| formula | space group | theory | result |
|---|---|---|---|
| Ra₃SrCa₂Mo₂O₁₂ | P4̄m2 | r2SCAN meta-GGA | hole effective mass in the ab plane 2.7 mₑ; hole effective mass along the c axis 2.8 mₑ |
| KGdSiTe₄ | P2₁ | r2SCAN+rVV10 | hole effective mass along b 0.46 mₑ; m* of holes at 7° from the a-axis 2.1 mₑ; effective hole mass along a direction tilted 7° from the normal to the a–b plane 7.6 mₑ |
| K₂SmPuTe₄ | P2/m | r2SCAN+rVV10 | m* of holes at 3° from the a-axis 0.37 mₑ; hole effective mass along b 1.2 mₑ; effective hole mass along a direction tilted 3° from the normal to the a–b plane 4.6 mₑ |
| Ba₂CuAsO | P2₁/m | r2SCAN+rVV10 | hole effective mass along b 0.18 mₑ; mh at 6° to [001] 3.0 mₑ; mh at 6° to the (100) plane normal 4.8 mₑ |
| C4H4N2 | Pna21 | r2SCAN+rVV10 | hole effective mass along b 7.5 mₑ; hole effective mass along the a axis 7.5 mₑ; hole effective mass along the c axis 18 mₑ |
| RbYGeS₄ | P2₁/m | r2SCAN+rVV10 | hole effective mass along b 0.39 mₑ; m* of holes at 6° from the a-axis 6.1 mₑ; effective hole mass along a direction tilted 6° from the normal to the a–b plane 10 mₑ |
| FeAu₂InO₆ | C2/c | r2SCAN+U | hole effective mass along b 1.1 mₑ; mh at 14° to [001] 2.5 mₑ; mh at 14° to the (100) plane normal 6.3 mₑ |
| Li₂Co₃O₆ | Cc | r2SCAN+U | m* of holes at 15° from the a-axis 5.4 mₑ; effective hole mass along a direction tilted 15° from the normal to the a–b plane 14 mₑ; hole effective mass along b 16 mₑ |
| Mn(CO₃)(SO₄) | P2₁/m | r2SCAN+U+rVV10 | mh at 2° to the (100) plane normal 4.2 mₑ; mh at 2° to [001] 30 mₑ |
| CsRbNaP | P3̄m1 | r2SCAN+rVV10 | hole effective mass in the ab plane 4.2 mₑ; hole effective mass along the c axis 5.2 mₑ |
| Ba₃AlSe₄Cl | Pnma | r2SCAN+rVV10 | hole effective mass along b 0.75 mₑ; hole effective mass along the c axis 1.3 mₑ; hole effective mass along the a axis 4.4 mₑ |
| CuSb3(PO4)6 | R3 | r2SCAN meta-GGA | hole effective mass in the ab plane 24 mₑ; hole effective mass along the c axis 16 mₑ |
| CsLiPbBr4 | P21/m | r2SCAN+rVV10 | hole effective mass along b 1.3 mₑ; mh at 5° to the (100) plane normal 2.4 mₑ; mh at 5° to [001] 7.2 mₑ |
| Ca₂MnAl₂Si₃O₁₃ | P2₁/m | r2SCAN+U | hole effective mass along b 6.9 mₑ |
| Li₄ErY₃Se₈ | R3̄m | r2SCAN meta-GGA | hole effective mass in the ab plane 1.9 mₑ; hole effective mass along the c axis 0.36 mₑ |
| C₁₇H₁₄N₄OS | P1̄ | r2SCAN+rVV10 | hole effective mass along a direction 3° from [111] 1.5 mₑ; hole effective mass along a direction 15° from [11̄1] 4.3 mₑ; hole effective mass along a direction 15° from [101̄] 41 mₑ |
| C₁₅H₁₀O₃ | Cc | r2SCAN+rVV10 | hole effective mass along the a axis 2.8 mₑ; effective hole mass along the ab-plane normal 7.5 mₑ |
| C₂₂H₃₂N₆O₆ | P1̄ | r2SCAN+rVV10 | m* of holes at 15° from the a-axis 7.4 mₑ; hole mass mh at 22° off the b-axis 14 mₑ |
| C₁₁H₁₇N₃O₃ | Pc | r2SCAN+rVV10 | mh at 14° to [001] 2.6 mₑ; mh at 14° to the (100) plane normal 5.5 mₑ |
| Ba₂VN₃ | Cmce | r2SCAN meta-GGA | hole effective mass along the a axis 1.4 mₑ; hole effective mass along the c axis 2.1 mₑ; hole effective mass along b 2.2 mₑ |
| Sr₂BiH | P4/nmm | r2SCAN+rVV10 | hole effective mass in the ab plane 0.53 mₑ; hole effective mass along the c axis 1.2 mₑ |
| CsMgAsCl₆ | P312 | r2SCAN+rVV10 | hole effective mass in the ab plane 18 mₑ; hole effective mass along the c axis 22 mₑ |
| iron(III) phosphate-II | - | r2SCAN+U | hole effective mass along the a axis 1.1 mₑ; hole effective mass along b 3.1 mₑ; hole effective mass along the c axis 4.3 mₑ |
| Sr₃CrO₅ | I4/mcm | r2SCAN+U | hole effective mass in the ab plane 22 mₑ; hole effective mass along the c axis 39 mₑ |